## Cu2BeGeTe4 (space group I-42m, #121)
HSE06 with spin-orbit coupling results
band gap by HSE06 with spin-orbit coupling: 0.00 eV

## ordered WGe0.5Si1.5 (space group Pmma, #51)
HSE06 with spin-orbit coupling results
band gap by HSE06 with spin-orbit coupling: 0.00 eV